Computed values

Crystal & Space group & Theory & Remark & Result \\
\hline
Ga$_{2}$Al$_{2}$N$_{3}$As & P3m1, no. 156 & PET-MAD-S 1.6 (machine-learned potential) & - & cell volume V 105.3 Å³; number of atoms in the cell 8; volume per atom 13.16 Å³ \\
Ba$_{2}$Sn$_{3}$S$_{8}$ & C2/m, no. 12 & r2SCAN+rVV10 & - & cell volume V 711.9 Å³; number of atoms in the cell 26 \\
HfZrCN & Pmma, no. 51 & OFR2 & - & unit-cell volume (8 atoms) 97.07 Å³; volume per atom 12.13 Å³ \\
InGa2As2P & P3m1 & PBEsol & - & cell volume (Z = 2) 282.9 Å³ \\
Cu$_{2}$CdGeSe$_{3}$Te & Cm, no. 8 & PET-OMat-S (machine-learned potential) & - & cell volume 403.1 Å³; number of formula units Z 2 \\
Sr(H$_{2}$PO$_{2}$)$_{2}$ & C2/c, no. 15 & r²SCAN & - & conventional cell volume 558.8 Å³; number of atoms in the cell 44; volume per atom 12.70 Å³ \\
BaGa$_{4}$Se$_{7}$ & Pc, no. 7 & revTPSS & - & unit-cell volume (Z = 2) 639.6 Å³ \\
AuSbF$_{8}$ & P-1, no. 2 & r2SCAN+D4 & - & unit-cell volume 293.6 Å³; number of formula units Z 2 \\
MnFe & Cmmm, no. 65 & r²SCAN & doubtful: it relaxed to a cell whose proportions differ from the given one's by over 8% & cell volume V (12 atoms) 152.8 Å³; volume per atom 12.74 Å³ \\
Ga5AlPNAs4 & Cm & r²SCAN & - & cell volume (24 atoms) 483.4 Å³; volume per atom 20.14 Å³ \\
Ca$_{2}$LuAu$_{7}$P$_{3}$ & I-4m2, no. 119 & SG4 & - & volume of the unit cell 498.8 Å³; number of atoms in the cell 26; volume per atom 19.18 Å³ \\
CdS5 & Pmn21 & PBE+D4 & - & volume of the unit cell 330.7 Å³; number of formula units Z 2 \\